Simulation summary

hexagonal FeGe (P6/mmm) | rVV10 | unit-cell volume (6 atoms) 88.32 Å³
ZrCuAuAl (P-6m2, #187) | r2SCAN | unit cell volume (Z = 2) 135.4 Å³
Ba5Bi2O2 (P4/mmm) | r2SCAN+rVV10 | conventional cell volume (Z = 1) 304.8 Å³
CdHg4Se2Te3 (C2/m) | PBEsol | cell volume 510.1 Å³ | number of formula units Z 2
MnAl (Pm-3m) | r2SCAN+rVV10 (remark: doubtful) | unit cell volume (2 atoms) 27.55 Å³ | volume per atom 13.78 Å³
Heusler CeAg2In | OFR2 (remark: doubtful) | conventional cell volume 349.4 Å³ | number of atoms in the cell 16
CaCdOS (P6_3mc, #186) | HSE06 | cell volume V (8 atoms) 157.0 Å³
Cs2Al2SO3 (R-3m) | MACE-MPA-0 (machine-learned potential) | unit cell volume (hexagonal axes, Z = 3) 502.7 Å³
TaSi (Pnma, #62) | PBEsol | volume of the unit cell (Z = 4) 120.3 Å³
RbHo(SO4)2 (P-3m1) | r2SCAN | unit-cell volume 204.6 Å³ | number of formula units Z 1
Pb2Bi2Se5 (P-3m1, #164) | r2SCAN+rVV10 | unit cell volume 260.6 Å³ | number of atoms in the cell 9
CoNiIn6 (P4/mmm, #123) | PBEsol | conventional cell volume (Z = 1) 159.9 Å³
W3MoC4 (P-6m2, #187) | PBEsol | volume of the unit cell 82.04 Å³ | number of formula units Z 1
CuAsO4 (I41md) | SevenNet-l3i5+D3(BJ) (machine-learned potential) | volume of the conventional unit cell (Z = 4) 231.9 Å³ | volume per atom 9.663 Å³
Zn2Cd3SSe4 (Imm2, #44) | r2SCAN | unit cell volume 511.4 Å³ | number of formula units Z 2
Mg2CdO3 (Immm, #71) | MACE-MPA-0 (machine-learned potential) | unit cell volume (Z = 2) 133.0 Å³
Ta10NiIr (P-1, #2) | r2SCAN | volume of the unit cell 204.7 Å³ | number of formula units Z 1 | volume per atom 17.06 Å³
Cu6SnMoSe4S4 (Imm2, #44) | HSE06 | cell volume (32 atoms) 689.2 Å³
HfZr2Ni3 (P4/mmm, #123) | SevenNet-l3i5 (machine-learned potential) | unit-cell volume (Z = 1) 98.36 Å³
Au3In3S3TeSe2 (Cm) | PBEsol | cell volume 642.1 Å³ | number of formula units Z 2
Ag2ZnSnS4 (I-4) | r2SCAN+D3(BJ)-ATM | volume of the conventional unit cell 362.9 Å³ | number of formula units Z 2
W4PoTe11O48 (P-1, #2) | r2SCANh | unit cell volume 755.2 Å³ | number of formula units Z 1
Ni4Cu5Ru3 (P3m1, #156) | MACE-MPA-0 (machine-learned potential) | cell volume (12 atoms) 147.9 Å³
CuGa2SiO6 (P-6m2, #187) | rev-vdW-DF2 | volume of the unit cell (10 atoms) 107.7 Å³ | volume per atom 10.77 Å³